Simulation summary

Calculations on NiInO3 (space group Cc) with r²SCAN+U (remark: the magnetic order is undecided) yield a magnetic moment per formula unit of 0.33 μB. Calculations on PtCoNi$_6$ (space group R$\bar{3}$m) with WC (remark: another spin order may be lower) yield a net magnetic moment of 5.63 μB/formula unit. With WC, we obtain for PbFe$_2$SnO$_6$ (space group R3) a magnetic moment per formula unit of 0.00 μB. Calculations on MnPdPt$_4$ (space group C2/m) with r2SCAN (remark: not the ground state) yield a magnetic moment per formula unit of 4.80 μB. Calculations on FeNbO$_3$ (space group R$\bar{3}$c) with v2-sregTM (remark: another spin order may be lower) yield a magnetic moment of 3.01 μB per formula unit. Calculations on MoSnO$_2$ (space group C2/m) with rVV10 yield a magnetic moment per formula unit of 0.00 μB. Calculations on BaMn(SeO$_4$)$_2$ (space group R$\bar{3}$) with r²SCAN+U yield a total spin moment of 5.00 μB per formula unit. Calculations on CdFeF$_5$ (space group C2/c) with r²SCAN+U yield a net moment of 0.00 μB/formula unit. With PBEsol+SOC, we obtain for Mg$_4$Ce$_2$PtCu (space group Amm2) (remark: another spin order may be lower) a magnetic moment of 1.4 μB/formula unit. Calculations on YInMn2O7 (space group Imma) with r2SCAN (remark: another spin order may be lower) yield a total spin moment of 6.00 μB/formula unit. Calculations on Mg$_4$TeSe$_3$ (space group I$\bar{4}$2m) with HSEsol yield a total magnetic moment per formula unit of 0.00 μB. Calculations on CrZr$_3$(P$_2$O$_7$)$_4$ (space group P1) with r2SCAN (remark: the magnetic order is undecided) yield a net moment per formula unit of 2.0 μB.